Bi14SnTcAs8S12 (space group P3m1) / r2SCAN+rVV10 / unit cell volume (Z = 1): 934.2 Å³
IrCoSi2 (space group P4/mmm) / PBE / unit cell volume: 48.28 Å³ / number of atoms in the cell: 4
Zr5Al3 (space group I4/mcm) / PBE / unit cell volume: 662.1 Å³ / number of atoms in the cell: 32 / volume per atom: 20.69 Å³
HfZrO4 (space group Pmmn) / MACE-MPA-0 (machine-learned potential) / unit cell volume (12 atoms): 138.3 Å³